Simulation summary

r²SCAN with HSE06 band edges gives an Al dopant on a Mg site in SrMgB2O5 in P21/c, No. 14 (in the growth regime where the defect forms most readily) a defect formation energy at mid-gap of -0.21 eV.
r²SCAN+rVV10 with HSE06 band edges gives a F dopant on a S site in Li3TlTiS4 in P-43m, No. 215 (in the growth regime where the defect forms most readily) a defect formation energy at mid-gap of 1.14 eV.
r²SCAN with HSE06 band edges gives Al on Hf's site in KHfS2F in P21/m (in the growth that favours it most) (remark: further charges may be stable) a defect formation energy at mid-gap of 1.18 eV.
r²SCAN+rVV10 with HSE06 band edges predicts that an O dopant on a Sb site in ordered AlSb0.25As0.75 in P-43m, No. 215 (in the growth regime where the defect forms most readily) has a defect formation energy at mid-gap of 2.50 eV.
r²SCAN with HSE06 band edges gives an Al dopant on a Ge site in AgGeSiP3 in Cm, No. 8 (in the growth regime where the defect forms most readily) (remark: Its formation energy is below zero at every Fermi level, so either the crystal takes up this defect in bulk, or a competing phase that would limit it isn't listed) a defect formation energy at mid-gap of -0.27 eV.
r²SCAN with HSE06 band edges predicts that Al on Sb's site in Sb2O3 in Pccn (in the growth that favours it most) (remark: further charges may be stable) has a defect formation energy at mid-gap of 1.52 eV.
r²SCAN with HSE06 band edges gives Cl on O's site in Bi2Mg4O9 in P-3c1 (site 12g at 0.03 0.37 0.92, in equilibrium with the phases into which the crystal would decompose) (remark: further charges may be stable) a defect formation energy at mid-gap of 2.36 eV.
r²SCAN with HSE06 band edges predicts that Al on Ga's site in Ga3AlP4 in P-43m (in the growth that favours it most) has a defect formation energy at mid-gap of 0.00 eV.
r²SCAN with HSE06 band edges predicts that a Zn dopant on a Sc site in ScRhF6 in R-3, No. 148 (in the growth regime where the defect forms most readily) (remark: further charges may be stable) has a defect formation energy at mid-gap of -0.47 eV.
r²SCAN+rVV10 with HSE06 band edges predicts that the B vacancy in BS2 in P21/c, No. 14 (Wyckoff site 4e at 0.02, 0.13, 0.25, growth conditions giving the lowest defect formation energy) has a defect formation energy at mid-gap of 1.40 eV.
r²SCAN+rVV10 with HSE06 band edges gives the O vacancy in HTeO3 in Pna21, No. 33 (Wyckoff 4a, (x, y, z) = (0.15, 0.84, 0.22), μi fixed by the compound's decomposition products) (remark: further charges may be stable) a defect formation energy at mid-gap of 0.54 eV.
r²SCAN with HSE06 band edges predicts that a N dopant on a S site in ZnGaAsS in R3m, No. 160 (in the growth regime where the defect forms most readily) has a defect formation energy at mid-gap of 0.80 eV.
r²SCAN+rVV10 with HSE06 band edges gives Te on Zn's site in Cd2ZnTe3 in Cc (in the growth that favours it most) a defect formation energy at mid-gap of 1.73 eV.
r²SCAN+rVV10 with HSE06 band edges predicts that Al on Sn's site in AgCuZnSnSe4 in I-4 (in the growth that favours it most) has a defect formation energy at mid-gap of 0.36 eV.
r²SCAN with HSE06 band edges predicts that the Be vacancy in HgBeS2 in I-42d, No. 122 (in the growth regime where the defect forms most readily) (remark: further charges may be stable) has a defect formation energy at mid-gap of 1.21 eV.
r²SCAN with HSE06 band edges predicts that a Li dopant on a Be site in MgBeS2 in I-42d, No. 122 (in the growth regime where the defect forms most readily) (remark: further charges may be stable) has a defect formation energy at mid-gap of 0.15 eV.
r²SCAN+rVV10 with HSE06 band edges predicts that the Si vacancy in InSiTe3 in P-31m, No. 162 (in the growth regime where the defect forms most readily) (remark: further charges may be stable) has a defect formation energy at mid-gap of 1.15 eV.
r²SCAN+rVV10 with HSE06 band edges gives a F dopant on a Te site in ordered Mg0.75Zn0.25Te in P-43m, No. 215 (in the growth regime where the defect forms most readily) a defect formation energy at mid-gap of 1.76 eV.
r²SCAN with HSE06 band edges predicts that interstitial H in SrCaSn in Pnma (in the growth that favours it most) (remark: further charges may be stable) has a defect formation energy at mid-gap of 0.60 eV.
r²SCAN with HSE06 band edges predicts that a Cl dopant on an O site in Pb6B10O21 in P-1, No. 2 (2i site, fractional coordinates 0.45, 0.78, 0.47, growth regime where this defect forms most readily) (remark: further charges may be stable) has a defect formation energy at mid-gap of 1.80 eV.
r²SCAN with HSE06 band edges gives interstitial H in BaCa(CO3)2 in P321 (in the growth that favours it most) a defect formation energy at mid-gap of 1.93 eV.
r²SCAN+rVV10 with HSE06 band edges gives a Cl dopant on an O site in SrSeO3 in P21/c, No. 14 (Wyckoff site 4e at 0.35, -0.06, 0.77, growth conditions giving the lowest defect formation energy) a defect formation energy at mid-gap of 2.17 eV.
r²SCAN with HSE06 band edges gives the Ca vacancy in heidornite (Na2Ca3B5O8(SO4)2(OH)2Cl) (Wyckoff site 4e at 0, 0.39, 0.25, growth conditions giving the lowest defect formation energy) a defect formation energy at mid-gap of 0.47 eV.
r²SCAN with HSE06 band edges gives Cl on S's site in MgSc2S4 in Fd-3m (in the growth that favours it most) a defect formation energy at mid-gap of -0.37 eV.